Computed values

PET-MAD-S 1.6 (machine-learned potential) gives RaSr2Cd6As6 (P-31m) a unit cell volume of 405.8 Å³, a number of formula units Z of 1 and a volume per atom of 27.05 Å³.

r2SCAN gives LuY3Ag2 (P4/mmm) a cell volume V (Z = 1) of 158.3 Å³ and a volume per atom of 26.38 Å³.

RPBE gives Na3WO4Cl (P4/nmm) a unit-cell volume (Z = 2) of 334.3 Å³ and a volume per atom of 18.57 Å³.

r2SCAN predicts that LiPd2Al (I4/mmm) has a volume of the conventional unit cell (8 atoms) of 107.1 Å³.

r²SCAN+U predicts that Sc7IrMo8O32 (P1) has a conventional cell volume of 555.8 Å³ and a number of atoms in the cell of 48.

PBEsol predicts that K3BiCl6 (Fm-3m) has a cell volume (40 atoms) of 1395 Å³ and a volume per atom of 34.88 Å³.

PBEsol predicts that Cd4Zn3S2Se5 (R3m) has a unit cell volume (hexagonal axes) of 833.8 Å³ and a number of atoms in the cell of 42.

r²SCAN+U gives AgMnCl4 (Fdd2) a unit-cell volume of 1101 Å³ and a number of formula units Z of 8.